Computed values

1. Si2GeSn [P3m1]: r²SCAN volume of the unit cell 96.26 Å³, number of formula units Z 1
2. lead lanthanum oxide (PbLa2O4) [Fd-3m]: HSE06 unit cell volume (56 atoms) 1099 Å³
3. In6TeSe2S3 [Cm]: PBE+D3(BJ) unit cell volume 691.3 Å³, number of atoms in the cell 24
4. KSc4As3Te2 [P63/mmc]: r²SCAN conventional cell volume 493.2 Å³, number of atoms in the cell 20, volume per atom 24.66 Å³
5. Zr3TiNb4O12N4 [P1]: HSE06 volume of the unit cell 255.8 Å³, number of formula units Z 1
6. Na2TeBr4I2 [C2/m]: r²SCAN cell volume 626.8 Å³, number of formula units Z 2
7. scandium indium aluminum oxide (ScInAl2O6) [R3]: PBEsol conventional cell volume (hexagonal axes, Z = 3) 308.7 Å³
8. wurtzite zinc sulfide [P63mc]: r²SCAN unit cell volume 78.36 Å³, number of atoms in the cell 4, volume per atom 19.59 Å³
9. bismuth oxide [P42/n]: r²SCAN unit-cell volume (Z = 4) 341.2 Å³
10. hafnium platinum tin germanide (Hf2Pt2SnGe) [I-42d]: r2SCAN+rVV10 volume of the conventional unit cell 482.4 Å³, number of formula units Z 4
11. InSnI3 [Pnma]: r²SCAN volume of the conventional unit cell 818.6 Å³, number of atoms in the cell 20, volume per atom 40.93 Å³
12. lanthanum tin oxide (LaSnO) [P4/nmm]: r²SCAN conventional cell volume 140.8 Å³, number of atoms in the cell 6